Calculated properties

## Ni2PbO4 [Fd-3m, No. 227]
PBEsol+DMFT results
largest screened d-shell local moment in the paramagnetic phase: 1.832 Bohr magnetons
maximum equal-time d-shell moment: 1.883 Bohr magnetons

## Rb3Sr2UO6 [C2/m, No. 12], at a temperature of 600 K
r2SCAN+U results
lattice thermal conductivity along the a axis within a single 100 nm grain: 1.6 W m-1 K-1
lattice contribution to the thermal conductivity along b within one grain of size 100 nm: 1.5 W m-1 K-1
lattice thermal conductivity along the c axis within a single 100 nm grain: 1.2 W m-1 K-1

## MgPtZn2 [Pmmn, No. 59]
DFT-r2SCAN results
perceptual lightness L*: 84
a*: 0.00
yellowness (b*): 22
metric chroma C*ab: 22

## Ti2VSi3 [Amm2, No. 38], (100) in-plane biaxial strain of +1.6%
PET-OMat-S (machine-learned potential) results
volume per atom: 14.3 Å^3/atom